| compound | symmetry | functional | result |
|---|---|---|---|
| SrAcAlS4 | No. 11 | r²SCAN+rVV10 | hole effective mass along b 0.26 m_e; mh* (4° from a) 3.0 m_e; hole effective mass at 4° from the normal to the ab plane 26 m_e |
| GaPaSnO6 | No. 163 | DFT-r2SCAN | hole effective mass mh* in the (001) plane 1.8 m_e; hole eff. mass (c direction) 1.6 m_e |
| Na6(PF6)F6 | No. 2 | DFT-r2SCAN | effective mass of holes at an angle of 12° to [011] 37 m_e |
| BaMnF6 | No. 148 | r²SCAN+U | hole effective mass mh* in the (001) plane 5.2 m_e; hole eff. mass (c direction) 5.4 m_e |
| CaAg2S2 | No. 164 | DFT-r2SCAN | hole effective mass mh* in the (001) plane 1.2 m_e; hole eff. mass (c direction) 0.68 m_e |
| Li4TiSe4 | No. 121 | DFT-r2SCAN | hole effective mass mh* in the (001) plane 1.7 m_e; hole eff. mass (c direction) 6.5 m_e |
| CrTa2O5N | No. 65 | r²SCAN+U | hole effective mass along b 3.8 m_e; hole effective mass along a 4.3 m_e; hole eff. mass (c direction) 43 m_e |
| MnN2Cl2 | No. 12 | r²SCAN+rVV10 | hole effective mass along b 1.3 m_e |
| CrVO4 | C2/m | r²SCAN+U | hole effective mass along b 0.55 m_e; hole effective mass perpendicular to the bc plane 1.8 m_e; hole eff. mass (c direction) 6.5 m_e |
| (NH4)2C4O4 | No. 14 | r²SCAN+rVV10 | hole effective mass along b 4.2 m_e; mh at 6° to [001] 6.8 m_e; hole effective mass mh* at 6° from the (100) normal 18 m_e |
| Ba3Po2Se | No. 164 | r²SCAN+rVV10 | hole effective mass mh* in the (001) plane 0.58 m_e; hole eff. mass (c direction) 1.0 m_e |
| Ca2MnSbO6 | No. 11 | r²SCAN+U | hole eff. mass (c direction) 1.6 m_e; hole effective mass along b 6.1 m_e; hole effective mass perpendicular to the bc plane 37 m_e |